Simulation summary

CuAl3As2Se2 in P-4m2 by r²SCAN → cell volume per atom 22.2 A^3/atom
Ge7STe6 in R-3m by GGA-PBEsol (remark: without LO-TO splitting) → top zone-centre optical mode 204 cm⁻¹
Ag2Mg3F8 in C2/m, at 300 K by r²SCAN → κ_lat (a axis) 1.5 W/m-K, b-direction phonon thermal conductivity k_ph 1.9 W/m-K, c-axis lattice thermal conductivity 2.7 W/m-K
Y4CuTe3 in Cmcm by r²SCAN → magnetic moment per atom 0.00 μB per atom
2H-YCuO2 in P63/mmc, (10-11) surface, ending in half a plane of Y over O by r²SCAN → change in distance of the outermost Y atoms from the slab midplane on relaxation -0.28 angstrom
SrPbTeO6 in P312 by GGA-PBEsol → hole eff. mass (directional harmonic avg.) 4.254 m_e, Hill shear modulus 39.00 GPa, Young's modulus (Voigt–Reuss–Hill average) 101.7 GPa, c11 188.2 GPa, c12 100.4 GPa
titanite-type CaAlSiO4F by r2SCAN with HSE06 band edges (remark: only lower bounds) → Fermi-level limit for hole doping measured upward from the top of the valence band 1.36 eV
defect chalcopyrite CdGa2S4 in I-4 by r²SCAN → ΔE_f -0.85 eV per atom
RbLiMoO4 in Cc, point defect Mg_Li, in the growth that favours it most by r2SCAN with HSE06 band edges (remark: further charges may be stable) → defect formation enthalpy with the Fermi energy at midgap -0.21 eV
Zr2AuGa in P4/mmm by r²SCAN → absorptive part of the interband relative permittivity at 0.5 eV 43, absorptive part of the interband relative permittivity at 0.75 eV 29, absorptive part of the interband relative permittivity at 1 eV 32, absorptive part of the interband relative permittivity at 1.25 eV 30, absorptive part of the interband relative permittivity at 1.5 eV 19, absorptive part of the interband relative permittivity at 2 eV 20
Ba(BF4)F in Amm2 by r²SCAN → energy separation ΔE to the next valence band 0.00 eV
Ni14IrZn in Amm2 by r2SCAN+SOC → anisotropy field 1.2 T, dimensionless magnetic hardness (κ) 0.95, theoretical limit of the magnetic energy product (BH)_max 92 kJ/m³, spin magnetization 0.68 T
Cs4Ca3H10 in I4/mmm by HSE → computed smallest valence-to-conduction band separation at the same k-point 4.10 eV, computed electronic band gap E_g with SOC included 4.10 eV
Ti3Be7Si2 in C2/m by r²SCAN → ρ 3.39 g cm⁻³, E_coh per atom 4.54 eV per atom, density of states at the Fermi energy 0.213 per eV per atom
CdSiAsP in Cc, point defect v_Cd, in the growth that favours it most by r2SCAN with HSE06 band edges → charge-state -2 formation energy (E_F at the VB maximum) 3.16 eV
NaGaSnS4 in I-4 by HSE → wavenumber of the most intense Raman band calculated with HSE06 267 cm⁻¹, HSE06 differential Raman cross section per unit volume of the most intense peak above 50 cm⁻¹ 615.2 10⁻⁹ per cm and steradian, HSE06-calculated total Raman efficiency S_tot for shifts above 50 cm⁻¹ without LO lines 1633.9 10⁻⁹ per cm and steradian, strongest-peak-to-total Raman area ratio A_peak/A_total (HSE06) 38 %, highest Γ-point phonon frequency without LO–TO splitting (HSE06) 373 cm⁻¹